[r²SCAN+rVV10] monoclinic Ba2Sr3CaS6 (C2/m): Bader volume averaged over Ba sites = 26.3 Å³, Bader volume averaged over Sr sites = 19.2 Å³, Bader volume averaged over Ca sites = 14.6 Å³, Bader volume averaged over S sites = 35.9 Å³
[r2SCAN meta-GGA] orthorhombic SrIr2Ga3 (Cmcm): volume per atom = 19 Å3/atom
[r2SCAN meta-GGA] monoclinic GaNbO4 (C2/m), at 600 K: phononic part of the thermal conductivity = 4.6 W/m·K, κ_lat without phonon-isotope scattering = 4.6 W/m·K, κ_lat (grain size 100 nm) = 3.5 W/m·K, thermal diffusivity due to phonons = 1.5 mm²/s, isochoric volumetric heat capacity = 3.04 MJ/(m³ K), heat-capacity-weighted anharmonic linewidth-to-frequency ratio in percent = 5.3
[mTASK] trigonal Zn2Mg2SSe3 (P3m1): theoretical Eg = 3.6 eV
[r²SCAN+rVV10] C4N4S3 (Pbcn): conduction-band effective mass = 8.30 m_e
[r2SCAN meta-GGA] orthorhombic SrCaGaSi (Amm2): D(EF) = 0.31 per eV per atom
[DD-RSH-CAM] tetragonal HgBeTe2 (I-42d), Te-on-Hg antisite: (+/2+) thermodynamic transition level above the valence band edge = 0.15 eV, (+/2+) thermodynamic transition level below the conduction band edge = 1.98 eV, (0/+) thermodynamic transition level above the valence band edge = 0.46 eV, donor ionization energy (0/+) = 1.66 eV, acceptor ionization energy (−/0) = 1.47 eV, (−/0) thermodynamic transition level below the conduction band edge = 0.65 eV
[r²SCAN+rVV10] a-Ge-Se-Te-Sn (29 at.% Se, 28 at.% Te and 11 at.% Sn, balance Ge) (remark: a learned potential made the glass): vibrational specific heat (harmonic, T = 100 K) = 0.200 J/(g K), vibrational specific heat (harmonic, T = 150 K) = 0.229 J/(g K), vibrational specific heat (harmonic, T = 200 K) = 0.242 J/(g K), vibrational specific heat (harmonic, T = 250 K) = 0.249 J/(g K), vibrational specific heat (harmonic, T = 300 K) = 0.253 J/(g K), vibrational specific heat (harmonic, T = 400 K) = 0.257 J/(g K)
[rev-vdW-DF2] tetragonal Mg2Pt9Ru (P4/mmm): density of electronic states g(E) within roughly 0.4 eV on either side of the Fermi level = 0.992 states/eV per atom
[r2SCAN meta-GGA] monoclinic La8Au2In (C2/m): La 5d PDOS per atom integrated over occupied states = 2.3, barycentre of the filled part of the La 5d band referenced to the Fermi energy = -1.18 eV, La 4f PDOS per atom integrated over occupied states = 0.1, barycentre of the filled part of the La 4f band referenced to the Fermi energy = -1.01 eV, Au 5d PDOS per atom integrated over occupied states = 9.4, barycentre of the filled part of the Au 5d band referenced to the Fermi energy = -4.93 eV
[HSE06 hybrid DFT] tetragonal YAg2Zn2 (I4/mmm): volume per atom = 20 Å3/atom
[r²SCAN+U+rVV10] monoclinic CsFeI4 (P2_1/c): zz component of the Cs electric-field-gradient tensor in its principal axis system = -1.35 ×10²¹ V/m², Cs-site field-gradient asymmetry parameter = 0.69, magnitude of CQ(Cs) = 0.112 MHz, highest Cs NQR frequency = 0.023 MHz, zz component of the Fe electric-field-gradient tensor in its principal axis system = -1.34 ×10²¹ V/m², Fe-site field-gradient asymmetry parameter = 0.82
[HSE06 hybrid DFT] Ti2Ag (Fmmm): theoretical Eg = 0.0 eV
[r²SCAN+rVV10, from the optical spectrum] monoclinic Hf2Ti2C3 (C2/m): intraband plasma frequency = 3.60 eV
[HSE06 hybrid DFT] monoclinic AuInS (P2_1/c), S vacancy (remark: further charges may be stable): (0/2+) thermodynamic transition level above the valence band edge = 0.73 eV, (0/2+) thermodynamic transition level below the conduction band edge = 0.66 eV
[r²SCAN+rVV10] trigonal Cs2RbI3 (P-3m1): energy above hull (E_hull) = 29 meV per atom, cohesive energy per atom = 2.87 eV atom⁻¹, mass density = 3.77 g/cm^3, formation energy with SOC = -1.730 eV atom⁻¹
[r²SCAN, from the optical spectrum] rhombohedral V7W (R-3m): intraband plasma frequency = 4.09 eV
[r²SCAN+rVV10] trigonal CoPt2Te6 (P-31m): partial DOS of Co 3d states at EF per eV and Co atom = 0.19, partial DOS of Pt 5d states at EF per eV and Pt atom = 0.080, partial DOS of Te 5s states at EF per eV and Te atom = 0.009, partial DOS of Te 5p states at EF per eV and Te atom = 0.20
[r2SCAN meta-GGA] SrAg6Al6 (Immm): Ag 4d PDOS per atom integrated over occupied states = 9.8, barycentre of the filled part of the Ag 4d band referenced to the Fermi energy = -5.55 eV, Al 3p PDOS per atom integrated over occupied states = 2.6, barycentre of the filled part of the Al 3p band referenced to the Fermi energy = -3.76 eV
[r2SCAN meta-GGA] monoclinic PdCuAu4 (C2/m) (remark: elastically unstable): elastic constant C44 = 12.6 GPa, elastic constant C55 = 38.8 GPa, elastic constant C66 = 18.6 GPa, elastic constant C15 = -5.4 GPa, elastic constant C25 = 34.4 GPa, elastic constant C35 = -1.3 GPa
[r²SCAN+D4] monoclinic Ge2SiAs3 (C2/m): BTE-calculated LTC along the a axis at 300 K using r2SCAN = 5.69 W/m·K, r2SCAN lattice thermal conductivity κL in the b direction at 300 K from the phonon Boltzmann equation = 37.64 W/m·K, κL,c(300 K) from DFT (r2SCAN) + phonon BTE = 7.67 W/m·K, four-phonon contribution to the total scattering rate of heat-carrying phonons at 300 K (BTE, r2SCAN) = 6.0 %, thermal-conductivity-weighted median phonon mean free path at 300 K from r2SCAN BTE calculations = 130.4 nm, mean κ_lat at 300 K with no phonon–isotope scattering (r2SCAN phonon BTE) = 18.82 W/m·K
[r2SCAN meta-GGA] monoclinic CuPtF6 (Cc): E_coh with spin-orbit coupling = 3.46 eV atom⁻¹
[r²SCAN+rVV10] orthorhombic MnInZrTe3 (Cmcm): theoretical SOC-corrected band gap = 0.00 eV
[optPBE-vdW] chalcopyrite ZnSnAs2 (I-42d), +1% biaxial strain in the (001) plane: minimum optical phonon frequency ω_min at the Γ point (imaginary modes negative) = 58.95 cm-1